Simulation summary

| Compound | Symmetry | Theory | Remark | Magnetic moment per formula unit [μB] |
|---|---|---|---|---|
| Cu3 Er1 Fe1 O12 Ti3 | R3̄, #148 | r2SCAN+U | 4f moments left out | 2.0 |
| Br6 Cs2 K1 V1 | Fm3̄m, #225 | r2SCAN+U+rVV10 | - | 2.0 |
| Se1 Te2 | P2₁/c, #14 | r2SCAN | - | 0.00 |
| NiMnCrO4 | C2/c | r2SCAN+U | - | 5.00 |
| Ac2 Al1 Co1 O6 | Fm3̄m, #225 | r2SCAN | - | 0.00 |
| cesium manganese tribromide (CsMnBr₃) | P6₃/mmc, #194 | vdW-DF-cx | in its own antiferromagnetic order | 0.00 |
| Ni2 Pt1 | P3̄m1, #164 | r2SCAN | another spin order may be lower | 1.73 |
| Cr1 O6 Sr2 V1 | Fm3̄m, #225 | PBE+U | - | 0.00 |